[r2SCAN] Mg3Ni4O8 (R-3m, #166): energy gain of the FM state over the most stable alternative spin configuration = -3 meV per magnetic atom
[r²SCAN+U] Na3NiF6 (P21/m): energy gain of the FM state over the most stable alternative spin configuration = -34 meV per magnetic atom
[HSE06] uranium oxytelluride (UOTe) (P4/nmm, #129): energy gain of the FM state over the most stable alternative spin configuration = 4 meV per magnetic atom
[r²SCAN+U] NiMn2Cl6 (Pnnm, #58): energy gain of the FM state over the most stable alternative spin configuration = -39 meV per magnetic atom